Simulation summary

At the r²SCAN+rVV10 level, cubic TiCu3 (space group Pm-3m) shows a unit-cell volume (Z = 1) of 51.74 Å³.
At the DFT (r2SCAN) level, orthorhombic PbCd4Se5 (space group Imm2) shows a unit cell volume (20 atoms) of 615.0 Å³.